First-principles data

With r2SCAN, we obtain for IrNb₃(PO₄)₆ [R3] an average energy of the polar longitudinal-optic modes of 84 meV. Calculations on Cu₄Ge₂S₂Te₃Se [P1] with PET-OMat-S (machine-learned potential) yield an isotropic shear modulus μ (Hill approximation) of 21.68 GPa, a Hill Young's modulus E_H of 57.62 GPa, a highest Γ-point phonon frequency of the simulation cell of 277.6 cm^-1, a mixing enthalpy with respect to Imm2 Cu₂GeSSe₂ and Imm2 Cu₂GeSTe₂ of 5.841 meV/atom, a Poisson's ratio (Voigt–Reuss–Hill average) of 0.329 and a longitudinal wave velocity of the polycrystalline aggregate of 3.954 km s⁻¹. Calculations on NbPOCl₈ [Pnma] with r²SCAN+rVV10 yield a V/N of 26 Å³ per atom. With PBEsol, we obtain for GeSi3O8 [C2/m] an isotropic shear modulus μ (Hill approximation) of 188.1 GPa, a Hill Young's modulus E_H of 460.2 GPa, a Poisson's ratio (Voigt–Reuss–Hill average) of 0.224, a longitudinal wave velocity of the polycrystalline aggregate of 10.51 km s⁻¹ and a polycrystalline transverse sound velocity of 6.269 km s⁻¹. Calculations on Ba₂Ag₂TeSF₂ [P4mm] with r2SCAN yield an electron–LO-phonon coupling constant α_e of 1.78, a polaron binding energy E_pol (electron) of 48 meV, an electron polaron effective mass of 0.50 m₀ and an average energy of the polar longitudinal-optic modes of 26 meV. With r2SCAN, we obtain for a neutral Vac_Ta center in TaVO₅ [P2₁/c] (4e site (0.06, 0.25, 0.36), under Ta-rich conditions) a formation energy before relaxation of 21.08 eV and a ΔM_net of 1 μB. With SCAN+rVV10, we obtain for K₂SnTaO₆ [Fm-3m] a V/N of 13 Å³ per atom. Calculations on Sr2Au2Bi3 [C2/m] with r²SCAN+rVV10 yield a d_NN(Au–Bi) of 2.97 angstrom and a d_NN(Sr–Au) of 3.26 angstrom.